{"compound": "SiGe(110) contacted by WIr3", "method": "r2SCAN with HSE06 band edges", "remark": "this method failed its lab check", "electron barrier [eV]": 0.78, "hole barrier [eV]": 0.25}
{"compound": "hexagonal Sm(0001)/rhombohedral LiTaO3(11-20) interface", "method": "r2SCAN+rVV10 with HSE06 band edges", "remark": "this method failed a lab check: a barrier's change between two metals on one substrate; 4f levels left out", "electron barrier [eV]": 0.54, "hole barrier [eV]": 4.70}
{"compound": "CdSe(10-10) contacted by W", "method": "r2SCAN with HSE06 band edges", "remark": "this method failed a lab check: a barrier's change between two contacts on one III–V crystal; this method failed a lab check: a barrier's change between two nitrides or other such compounds on Si or Ge", "electron barrier [eV]": -0.35, "hole barrier [eV]": 1.77}
{"compound": "hexagonal TaB2(10-11)/tetragonal TbPO4(100) interface", "method": "r2SCAN+rVV10 with HSE06 band edges", "remark": "this method failed a lab check: a barrier's change between two metals on one substrate; 4f levels left out", "electron barrier [eV]": 3.43, "hole barrier [eV]": 4.48}
{"compound": "Cmcm Hf3AlN(001) on P-4m2 InGaAs2(112) [zincblende (110)]", "method": "r2SCAN+rVV10 with HSE06 band edges", "remark": "this method failed a lab check: a barrier's change between two metals on one substrate", "electron barrier [eV]": 0.09, "hole barrier [eV]": 0.47}
{"compound": "AlGaAs2(001) contacted by LaRu2", "method": "r2SCAN with HSE06 band edges", "remark": "this method failed its lab check", "electron barrier [eV]": 0.51, "hole barrier [eV]": 1.23}
{"compound": "GaAs(110) contacted by Ir", "method": "r2SCAN with HSE06 band edges", "remark": "this method failed a lab check: a barrier's change between two contacts on one III–V crystal; this method failed a lab check: a barrier's change between two nitrides or other such compounds on Si or Ge", "electron barrier [eV]": 0.47, "hole barrier [eV]": 0.75, "observed": "Ir on GaAs: Schottky barrier for electrons = 0.91 eV (300 K, n-type; average where reported values spread)"}
{"compound": "AlGaSb2(001) contacted by Ga", "method": "r2SCAN with HSE06 band edges", "remark": "this method failed a lab check: a barrier's change between two contacts on one III–V crystal; this method failed a lab check: a barrier's change between two nitrides or other such compounds on Si or Ge", "electron barrier [eV]": 0.62, "hole barrier [eV]": 0.23}
{"compound": "cubic YNi2(110)/cubic K3AuO(110) interface", "method": "r2SCAN+rVV10 with HSE06 band edges", "remark": "this method failed a lab check: a barrier's change between two metals on one substrate", "electron barrier [eV]": 0.00, "hole barrier [eV]": 1.41}
{"compound": "3C-SiC(100) contacted by Hf2Au", "method": "r2SCAN with HSE06 band edges", "remark": "this method failed its lab check", "electron barrier [eV]": 0.33, "hole barrier [eV]": 1.89}
{"compound": "Si(110) contacted by ScRh3", "method": "r2SCAN with HSE06 band edges", "remark": "this method failed its lab check", "electron barrier [eV]": 0.61, "hole barrier [eV]": 0.51}
{"compound": "cubic PrB6(111)/hexagonal InN(10-10) interface", "method": "r2SCAN+rVV10 with HSE06 band edges", "remark": "this method failed a lab check: a barrier's change between two metals on one substrate; 4f levels left out", "electron barrier [eV]": -0.85, "hole barrier [eV]": 1.54}
{"compound": "AlGaAs2(110) contacted by AuGa2", "method": "r2SCAN with HSE06 band edges", "remark": "this method failed a lab check: a barrier's change between two contacts on one III–V crystal; this method failed a lab check: a barrier's change between two nitrides or other such compounds on Si or Ge", "electron barrier [eV]": 1.10, "hole barrier [eV]": 0.64}
{"compound": "GaN(10-10) contacted by LaSn3", "method": "r2SCAN with HSE06 band edges", "remark": "this method failed its lab check", "electron barrier [eV]": 0.68, "hole barrier [eV]": 2.47}
{"compound": "AlGaN2(000-1) contacted by Ti2AlC", "method": "r2SCAN with HSE06 band edges", "remark": "this method failed its lab check", "electron barrier [eV]": -0.02, "hole barrier [eV]": 4.20}
{"compound": "orthorhombic TiGe2(111)/tetragonal AlInAs2(100) [zincblende (110)] interface", "method": "r2SCAN+rVV10 with HSE06 band edges", "remark": "this method failed a lab check: a barrier's change between two metals on one substrate", "electron barrier [eV]": 0.48, "hole barrier [eV]": 0.91}
{"compound": "hexagonal NiSb(10-10)/orthorhombic Ca2SiO4(010) interface", "method": "r2SCAN+rVV10 with HSE06 band edges", "remark": "this method failed a lab check: a barrier's change between two metals on one substrate", "electron barrier [eV]": 2.75, "hole barrier [eV]": 3.18}
{"compound": "orthorhombic Ni2Si(100)/orthorhombic Si2CN4(100) interface", "method": "r2SCAN+rVV10 with HSE06 band edges", "remark": "this method failed a lab check: a barrier's change between two metals on one substrate", "electron barrier [eV]": 3.28, "hole barrier [eV]": 2.49}
{"compound": "NiSi2 on Ge(001)", "method": "r2SCAN with HSE06 band edges", "electron barrier [eV]": 0.586, "hole barrier [eV]": 0.0668}
{"compound": "Ru(0001) on TiO2(101) (rutile structure)", "method": "r2SCAN+rVV10 with HSE06 band edges", "electron barrier [eV]": 0.75, "observed": "Ru on TiO2 (rutile): Schottky barrier for electrons = 0.1 eV (n-type, in air)"}
{"compound": "BePd on 6H-SiC(0001)", "method": "r2SCAN with HSE06 band edges", "remark": "this method failed its lab check", "electron barrier [eV]": 1.37, "hole barrier [eV]": 1.54}
{"compound": "3C-SiC(110) contacted by VSn2", "method": "r2SCAN with HSE06 band edges", "remark": "this method failed its lab check", "electron barrier [eV]": 0.51, "hole barrier [eV]": 1.72}
{"compound": "Pnma TiSi(001) on Cmcm Al2TiO5(011)", "method": "r2SCAN+rVV10 with HSE06 band edges", "remark": "this method failed a lab check: a barrier's change between two metals on one substrate", "electron barrier [eV]": 0.762, "hole barrier [eV]": 3.96}
{"compound": "CdSe(10-10) contacted by Al", "method": "r2SCAN with HSE06 band edges", "remark": "this method failed a lab check: a barrier's change between two contacts on one III–V crystal; this method failed a lab check: a barrier's change between two nitrides or other such compounds on Si or Ge", "electron barrier [eV]": -0.262, "hole barrier [eV]": 1.68, "observed": "Al on CdSe: Schottky barrier for electrons = 0.98 eV (evaporated film, capacitance measurements)"}